Simulation summary

Tl3CdMn2F9 in #164 was studied in r2SCAN+U, where its total spin moment equals 0.00 μB per formula unit.
Within DFT (r2SCAN), GeOsSe in #31 is found to have a total spin moment of 0.00 μB per formula unit.
Within AM05, MnP-type iridium monosilicide is found to have a magnetic moment of 0.00 μB per formula unit.
Bi2SeSF2 in #129 was studied in HSE06+D3, where its total spin moment equals 0.00 μB per formula unit.
Within DFT (r2SCAN), Pt2CuGa in #139 is found to have a net moment of 0.00 μB/formula unit.
Co5Al6 in #71 was studied in DFT (r2SCAN) (remark: the magnetic order is undecided), where its total magnetic moment per formula unit equals 0.00 μB.
Within r2SCAN+rVV10, PdSeS in #19 is found to have a total magnetic moment per formula unit of 0.00 μB.
Within DFT (r2SCAN), Ba16Al31AsO64 in #1 is found to have a total magnetic moment of 0.00 μB/formula unit.